| Crystal | Space group | System | Functional | Remark | Result |
|---|---|---|---|---|---|
| BeRu₂V | P4/mmm | - | r²SCAN | - | interband part of Im ε(ω) at a photon energy of 3 eV 37; interband part of Im ε(ω) at a photon energy of 5 eV 11 |
| AlAsSiSe | P3m1 | +2% axial strain along [112̄0] at fixed cross-section | optB88-vdW | without LO-TO splitting | highest phonon wavenumber at q = 0 (without LO–TO splitting) 484 cm-1 |
| Mg2IrIn | P63/mmc | - | r²SCAN | - | unscreened Drude plasma energy 5.22 eV; lowest bare plasma energy over all polarisations 4.55 eV; lowest plasmon energy 13.23 eV; plasmonic quality factor −ε1/ε2 at 633 nm 0.11; fraction of incident sunlight absorbed by an opaque specimen 39 %; VLT (10 nm film) 30 % |
| Mn4O7F | P21 | - | r2SCAN+U | - | μ_0M_s 1.32 T; spin polarization at EF 100 % |
| POCl₃ | Pmn2₁ | pressure: 1.5 GPa | evGW@r2SCAN | - | computed E_gap 9.2 eV |
| YScIn2O6 | R3 | electrons | r2SCAN + SOC | - | absolute Seebeck coefficient S(T = 300 K) at doping level N = 1e+18 cm⁻³ -375 μV/K; absolute Seebeck coefficient S(T = 300 K) at doping level N = 1e+19 cm⁻³ -187 μV/K; absolute Seebeck coefficient S(T = 300 K) at doping level N = 1e+20 cm⁻³ -56 μV/K |
| RhTiZr | P4/nmm | - | r²SCAN | - | average volume of zirconium atoms by Bader partitioning 16.6 Å3; average volume of titanium atoms by Bader partitioning 12.3 Å3; average volume of rhodium atoms by Bader partitioning 22.1 Å3 |
| Ga₃PtY | I4mm | - | r²SCAN | - | optical reflectivity R at 450 nm 52 %; optical reflectivity R at 550 nm 59 %; optical reflectivity R at 633 nm 59 %; optical reflectivity R at 650 nm 59 % |
| Fe₀.₇₅Ni₀.₂₅Si | P2₁3 | random solid solution | r²SCAN | - | site-averaged size of the atomic-sphere spin moment on iron 0.84 μB; site-averaged size of the atomic-sphere spin moment on nickel 0.09 μB |
| MoW₃ | Fm3̄m | - | r²SCAN | - | volume per atom 16 Å³ per atom |
| scheelite-type calcium wolframate | - | CB electrons | r2SCAN + SOC | - | absolute Seebeck coefficient S(T = 600 K) at doping level N = 1e+18 cm⁻³ -777 μV/K; absolute Seebeck coefficient S(T = 600 K) at doping level N = 1e+19 cm⁻³ -578 μV/K; absolute Seebeck coefficient S(T = 600 K) at doping level N = 1e+20 cm⁻³ -381 μV/K; absolute Seebeck coefficient S(T = 600 K) at doping level N = 1e+21 cm⁻³ -194 μV/K |
| AgCuNa₄As₂ | C2/m | - | r²SCAN | - | nearest-neighbour Cu–As distance 2.33 Å; nearest-neighbour Ag–As distance 2.53 Å; nearest-neighbour Na–As distance 3.01 Å |